- monoclinic C₄H₄Cl₄O₃ in P2₁/c, monoclinic: r2SCAN+rVV10 energy above hull (E_hull) 366 meV atom⁻¹, cohesive energy 3.98 eV atom⁻¹, theoretical density 1.97 g/cm^3
- Be2SeTe in I-42d, +0.75% biaxial strain in the (100) plane: r²SCAN mean atomic volume 20.0 A^3/atom
- orthorhombic PdRhMn₂ in Cmmm, orthorhombic: r²SCAN fractional change in magnetic moment per fractional change in volume 0.48, K 152 GPa
- tetragonal SnMgN₂ in I4̄2d, tetragonal: r²SCAN (remark: doubtful: two programs disagree under PBEsol) E_f -0.48 eV atom⁻¹
- monoclinic Fe₃HfAs₄ in Pm, monoclinic, double counting: fixed, bands: r2scan, kelvin: 600: r2SCAN+DMFT at 600 K with a fixed double counting, paramagnetic PM-state E_gap (DMFT) 0.0 eV, largest persistent on-site moment along one axis in the paramagnetic DMFT solution 1.14 Bohr magnetons, highest DMFT-calculated instantaneous local moment along the quantization axis 2.02 Bohr magnetons
- orthorhombic Ba₃Te₂S in Immm, orthorhombic: r2SCAN+rVV10 a-axis hole effective mass 0.37 m_e, hole eff. mass (c direction) 0.79 m_e, hole effective mass along the b axis 1.2 m_e
- monoclinic Ni₂Co₇Y₃ in C2/m, monoclinic, neutral nickel vacancy (V_Ni), cell size N_atoms = 36: r²SCAN average outward displacement of the defect's nearest neighbors -0.031 Å, maximum host-atom displacement Δr_max 0.242 Å
- tetragonal Cd₃Ag(2 1 3) surface in I4/mmm, tetragonal: r²SCAN (remark: perhaps lowered by a distortion) surface formation energy 0.52 J m⁻²
- YZrPt6 in P4/mmm: r²SCAN elastic stiffness C11 298 GPa, elastic stiffness C12 168 GPa, elastic stiffness C13 166 GPa, elastic stiffness C33 295 GPa, elastic stiffness C44 110 GPa, elastic stiffness C66 114 GPa
- trigonal VBr₂ in P3̄m1, trigonal, T = 600 K: r2SCAN+U+rVV10 lattice contribution to the thermal conductivity parallel to a 5.9 W m⁻¹ K⁻¹, b-direction phonon thermal conductivity kph 5.9 W m⁻¹ K⁻¹, κL,c 0.60 W m⁻¹ K⁻¹
- tetragonal Pd₂RhMg₃ in P4/mmm, tetragonal: r²SCAN D(EF) 0.27 per eV per atom
- monoclinic C₁₂H₈CdN₄O₂ in P2₁/c, monoclinic: r2SCAN+rVV10 Cd 4d orbital occupancy per atom 10, VBM-referenced center of mass of the occupied Cd 4d partial DOS -7.05 eV, C 2p orbital occupancy per atom 2.6, VBM-referenced center of mass of the occupied C 2p partial DOS -5.72 eV, O 2p orbital occupancy per atom 4.8, VBM-referenced center of mass of the occupied O 2p partial DOS -3.79 eV